First-principles data

With MACE-MPA-0 (machine-learned potential), we obtain for tetragonal CaNb2O6Sr in P4/mmm, no. 123 a unit cell volume of 133.7 Å³ and a number of formula units Z of 1.
With PBEsol, we obtain for tetragonal Al2O5Sr2 in P4/mmm, no. 123 a unit cell volume of 107.1 Å³ and a number of atoms in the cell of 9.